{"formula": "YAs3O9", "sg": "Cc, #9", "case": "electrons", "xc": "r2SCAN + spin-orbit coupling", "Seebeck coefficient α for a doping density of 1e+18/cm³ at room temperature [μV K⁻¹]": -434, "Seebeck coefficient α for a doping density of 1e+19/cm³ at room temperature [μV K⁻¹]": -241, "Seebeck coefficient α for a doping density of 1e+20/cm³ at room temperature [μV K⁻¹]": -84}
{"formula": "orthorhombic LaInO3", "sg": "Pnma", "xc": "DFT-r2SCAN", "E_form [eV atom⁻¹]": -2.80}
{"formula": "HfTeH2", "sg": "R-3m, #166", "xc": "rVV10", "lowest zone-center optical phonon frequency (negative if imaginary) [cm⁻¹]": 35.28}
{"formula": "Ca6MnO8", "sg": "Fm-3m, #225", "xc": "r2SCAN+U", "remark": "without LO-TO splitting", "highest phonon wavenumber at q = 0 (without LO–TO splitting) [cm⁻¹]": 525}
{"formula": "ZnInGaTe4", "sg": "I-4", "xc": "r2SCAN+rVV10", "√⟨u_c²⟩ of Zn at 298 K [Å]": 0.134, "u_rms of Zn perpendicular to c at 298 K [Å]": 0.126, "√⟨u_c²⟩ of In at 298 K [Å]": 0.114, "u_rms of In perpendicular to c at 298 K [Å]": 0.123, "√⟨u_c²⟩ of Ga at 298 K [Å]": 0.117, "u_rms of Ga perpendicular to c at 298 K [Å]": 0.115}
{"formula": "Al4SiO8", "sg": "C2/m, #12", "xc": "DFT-HSE06", "computed band-gap energy [eV]": 6.63, "lab value": "Al4SiO8 (mullite, Pbam): band gap 7.7 eV (single crystal, electron energy loss)"}
{"formula": "Y2ZnSi", "sg": "P2_1/m, #11", "xc": "DFT-r2SCAN", "worst-axis resistivity scaling figure of merit ρ0 × λ [×10⁻¹⁶ Ω m²]": 33.5, "current spin polarization [%]": 29}
{"formula": "Ba2AuGe", "sg": "Cmcm, #63", "xc": "DFT-r2SCAN", "unscreened Drude plasma frequency ħω_p [eV]": 3.05, "lowest bare plasma energy over all polarisations [eV]": 0.80, "energy of the lowest-lying plasmon [eV]": 8.31, "absorptance averaged over the solar spectrum in the opaque limit [%]": 55, "luminous transmittance of a 10 nm thick film [%]": 48, "hyperbolic window width [eV]": 0.28}
{"formula": "K8SrTe6", "sg": "I-42m, #121", "xc": "r2SCAN+rVV10", "average Bader volume of K [Å^3]": 22.9, "average Bader volume of Sr [Å^3]": 24.6, "average Bader volume of Te [Å^3]": 58.6}
{"formula": "La4AuAl12", "sg": "Im-3m", "xc": "DFT-r2SCAN", "shear modulus [GPa]": 54.1, "E [GPa]": 130, "Poisson's ratio": 0.20, "density [g cm⁻³]": 4.97, "bulk modulus [GPa]": 73.5, "Ranganathan–Ostoja-Starzewski anisotropy index": 0.03}
{"formula": "Ir2SiO7", "sg": "R-3m, #166", "xc": "r2SCAN+rVV10", "volume [A^3/atom]": 12.3}
{"formula": "Nb3W2Mo4", "sg": "P-3m1, #164", "xc": "DFT-r2SCAN", "ε2^inter(3 eV)": 21, "ε2^inter(5 eV)": 24}
{"formula": "Ge3SiC4", "sg": "P-6m2", "case": "+2% uniaxial strain along [11-20], other dimensions held", "xc": "HLE16", "CBM effective mass [m0]": 0.54}
{"formula": "LiInTe2", "sg": "R-3m, #166", "xc": "r2SCAN+rVV10", "incompressibility [GPa]": 36}
{"formula": "Li2CeCuCl8", "sg": "P-1, #2", "xc": "r2SCAN+rVV10", "convex hull distance ΔE_hull [meV atom⁻¹]": 64, "energy of cohesion [eV atom⁻¹]": 3.65, "density [g cm⁻³]": 3.04}
{"formula": "Be2ThGeN4", "sg": "I-42m", "xc": "DFT-r2SCAN", "magnetic moment per atom [μB per atom]": 0.00}